Computed values

Crystal; Space group; System; Theory; Result
orthorhombic K5OBrCl2; Immm, #71; -; r²SCAN+rVV10 shifted to the HSE06 gap; "calculated onset energy in excess of the band gap Eg 0.68 eV; direct absorption edge (α = 10 μm⁻¹) 6.31 eV; direct absorption coefficient at 589 nm 0.00 per μm; η_max of an ideal 0.5 μm thick solar cell (direct transitions only) 4.7 %"
tetragonal BaSeO4; I4_1/a, #88; T = 300 K; DFT (r2SCAN); phonon frequency below which 50% of the heat is carried for a grain size of 100 nm 51 cm^-1
orthorhombic WMnSrO6; Pna2_1, #33; -; r²SCAN+U; net spin moment 0.00 μB per atom
hexagonal GaCo3; P6_3/mmc, #194; -; DFT (r2SCAN); average volume per atom 11.4 Å³/atom